Oᵢ in cubic Zn₄B₆O₁₃ (I4̄3m, no. 217) (in the growth that favours it most) was studied in r2SCAN with HSE06 band edges, where its formation energy with Fermi level in mid gap equals 3.03 eV.